DFT results

1. monoclinic La₄CoIn (C2/m, No. 12): r²SCAN perceptual lightness L* 81, CIELAB red-green coordinate a* 1, CIELAB b* 2, C* 2
2. orthorhombic HfV₂O₆ (Pbcn, No. 60): r²SCAN+U density 6.88 g cm⁻³, E_compound − E_competing phases 19 meV per atom
3. orthorhombic KMg₂Cl₅ (Cmcm, No. 63): HSE calculated E_g^dir 6.07 eV, bandgap calculated with spin–orbit coupling (SOC) 6.05 eV
4. kesterite Ag₂ZnSiSe₄: GGA-PBEsol lowest zone-center optical phonon frequency (negative if imaginary) 20.68 1/cm